When non-crystalline Zn34.7Al8.5In3.8O53.1 is calculated with r2SCAN with HSE06's shift (remark: a learned potential made the glass), the refractive index (633 nm) is 1.952.

We ran DFT-r2SCAN on Ir3Ge2P2 in P2_1/c and found that its Ir 5d partial density of states at the Fermi level per eV per Ir atom is 0.36, its Ge 4s partial density of states at the Fermi level per eV per Ge atom is 0.031, its Ge 4p partial density of states at the Fermi level per eV per Ge atom is 0.26 and its P 3p partial density of states at the Fermi level per eV per P atom is 0.27.

When a self-trapped hole in chalcopyrite copper gallium diselenide is calculated with DFT-r2SCAN (remark: no self-trapped carrier was found), the polaron binding energy is 0.00 eV.

We ran r2SCAN+rVV10 on non-crystalline GeSbSeS (atomic ratio Ge:Sb:Se:S = 7:33:10:50) (remark: a learned potential made the glass; this method failed its lab check; its conductivities tend to be low) and found that its κ_AF(100 K) is 0.153 W/(m·K), its κ_AF(150 K) is 0.169 W/(m·K), its κ_AF(200 K) is 0.176 W/(m·K), its κ_AF(250 K) is 0.181 W/(m·K), its κ_AF(400 K) is 0.186 W/(m·K) and its κ_AF(500 K) is 0.187 W/(m·K).

When Ir3Cu in R-3m is calculated with DFT-r2SCAN, the NN Ir–Cu separation is 2.63 Å and the distance between nearest iridium atoms is 2.70 Å.

We ran DFT-r2SCAN on La2Pd3Ga2 in Cmcm (remark: metallic, and in good metals electrons carry most of the heat) and found that its Pugh's ratio B/G is 5.86, its longitudinal sound velocity v_L is 3.72 km/s, its transverse sound velocity is 1.39 km/s, its Debye velocity is 1.57 km/s, its θ_Debye is 169 K and its glass limit of κ_lat is 0.47 W/(m·K).

When rubidium germanium iodide in P2_12_12_1 is calculated with r2SCAN+rVV10 and r2SCAN, the elastic stiffness constant C11 is 14.0 GPa, the elastic stiffness constant C12 is 10.0 GPa, the elastic stiffness constant C13 is 7.0 GPa, the elastic stiffness constant C22 is 20.6 GPa, the elastic stiffness constant C23 is 13.4 GPa and the elastic stiffness constant C33 is 30.3 GPa.

We ran r2SCAN+rVV10 on the Ru (0001)/single-layer PtTe2 junction and found that its unrelaxed separation energy per unit area is 1.90 J/m², its monolayer–substrate separation is 2.44 Å, its contact work function is 5.24 eV and its vacuum level (VL) shift due to the added sheet is -0.510 eV.

We ran DFT-HSE06 on MgLuNO in P4/mmm (on the lattice of MgScNO) and found that its theoretical smallest direct gap is 1.540 eV.

When ScPt2Ag in P4/mmm is calculated with DFT-r2SCAN, the electronic density of states N(E_F) with SO coupling is 0.16 per eV per atom.

When Hf2Re5Al3 in R-3m is calculated with DFT-r2SCAN, the average volume per atom is 15.5 Å³ per atom.

We ran r2SCAN+U on BaFe4Sb2O12 in I4/m and found that its valence-band separation E_v1 − E_v2 within the VBM spin channel is 0.02 eV.